Calculated properties

formula & symmetry & method & mean Bader charge (Ti) [e] & mean Bader charge (C) [e] & mean Bader charge (H) [e] & mean Bader charge (Cl) [e] \\
\hline
TiC$_{5}$H$_{5}$Cl$_{3}$ & P2$_{1}$/m & r²SCAN+rVV10 & 1.95 & -0.16 & 0.12 & -0.58 \\